First-principles data

SnPb₄Si₃ (space group Amm2, No. 38) by MACE-MPA-0 (machine-learned potential) => volume of the conventional unit cell 513.5 Å³, number of formula units Z 2
fcc nickel by r2SCAN meta-GGA => volume of the conventional unit cell (4 atoms) 42.19 Å³, volume per atom 10.55 Å³
Al₇P₂As₃Sb₂ (space group R3m, No. 160) by GGA-PBEsol => volume of the conventional unit cell (hexagonal axes, 42 atoms) 1000 Å³
Ra₂CaPaO₆ (space group C2/m, No. 12) by r2SCAN meta-GGA => volume of the conventional unit cell (20 atoms) 347.4 Å³, volume per atom 17.37 Å³
Na₂Li₂Cu₆Mg₂As₄S₁₃ (space group I222, No. 23) by HSE06 hybrid DFT => volume of the conventional unit cell 1239 Å³, number of formula units Z 2
CsGdZnTe₃ (space group Cmcm, No. 63) by rVV10 => volume of the conventional unit cell (Z = 4) 883.2 Å³
Ni₄InGe (space group P-6m2, No. 187) by GGA-PBE => volume of the conventional unit cell (6 atoms) 78.36 Å³
tantalum diantimonide (TaSb₂) (space group C2/m, No. 12) by GGA-PBEsol => volume of the conventional unit cell (12 atoms) 265.8 Å³
AgSeO₃ (space group P2₁/m, No. 11) by MACE-MPA-0 (machine-learned potential) => volume of the conventional unit cell 272.1 Å³, number of atoms in the cell 20
W₂S (space group P4/nmm, No. 129) by r2SCAN+D3(BJ) => volume of the conventional unit cell (6 atoms) 97.26 Å³
SrCo₂O₃ (space group Cmmm, No. 65) by r2SCAN+rVV10 => volume of the conventional unit cell 153.8 Å³, number of atoms in the cell 12
magnesium germanium nitride (MgGeN₂) (space group I-42d, No. 122) by LAK => volume of the conventional unit cell (16 atoms) 192.3 Å³
Tl₂CeCu₂Se₄ (space group C2/m, No. 12) by HSE06 hybrid DFT => volume of the conventional unit cell (Z = 2) 459.7 Å³
LuLaIr₆B₄ (space group P6/mmm, No. 191) by GGA-PBEsol => volume of the conventional unit cell (12 atoms) 160.6 Å³
Sn₄Si (space group P-6m2, No. 187) by r2SCAN meta-GGA => volume of the conventional unit cell 1454 Å³, number of formula units Z 8
Sr3Ag4Sn2 (space group C2/m) by r2SCAN meta-GGA => volume of the conventional unit cell (18 atoms) 495.2 Å³